| Compound | Symmetry | Functional | Remark | Highest zone-center phonon frequency [cm⁻¹] |
|---|---|---|---|---|
| Ca2Sn2S5 | Cmc2_1, orthorhombic | r2SCAN+rVV10 | has imaginary modes; without LO-TO splitting | 400 |